MoCrC2 (space group P-6m2, no. 187) | DFT-LDA | cell volume: 36.24 Å³ | number of atoms in the cell: 4
AlAg (space group Pm-3m, no. 221) | PET-OMat-S (machine-learned potential) | unit cell volume (2 atoms): 33.50 Å³
NbTaLiNaS6 (space group R3, no. 146) | AM05 | unit cell volume (hexagonal axes): 629.0 Å³ | number of formula units Z: 3
UCa2K3S6 (space group C2/m, no. 12) | r²SCAN+rVV10 | conventional cell volume (Z = 2): 621.4 Å³
Y2W2O13Te2 (space group P-1, no. 2) | r2SCAN meta-GGA | cell volume (38 atoms): 504.3 Å³
Al4Cu3LaO12 (space group Im-3, no. 204) | r2SCAN meta-GGA | unit cell volume (40 atoms): 370.0 Å³ | volume per atom: 9.250 Å³
CsSbS2 (space group P21/c, no. 14) | HSEsol | volume of the conventional unit cell (Z = 4): 510.2 Å³
Li5NCl2 (space group R-3m, no. 166) | rSCAN | unit cell volume (hexagonal axes, Z = 3): 323.1 Å³